DFT results

## PdMg (P4/mmm)
PBEsol results
remark: without LO-TO splitting
maximum zone-center phonon frequency (no LO-TO splitting): 258 1/cm

## beta-Sn (#141), at 3 GPa
GFN1-xTB (tight binding) results
remark: without LO-TO splitting
maximum zone-center phonon frequency (no LO-TO splitting): 218 1/cm
experiment: Sn (β-Sn, I41/amd): highest zone-centre phonon = 126.6 cm⁻¹ (Γ5 mode, zero-pressure value of fit to pressure data, Raman spectroscopy)

## rhombohedral Li₂NbOsSe₆ (#146)
SevenNet-0 (machine-learned potential) results
remark: without LO-TO splitting
maximum zone-center phonon frequency (no LO-TO splitting): 295 1/cm

## monoclinic NdNbO₄
r2SCAN results
remark: without LO-TO splitting
maximum zone-center phonon frequency (no LO-TO splitting): 810 1/cm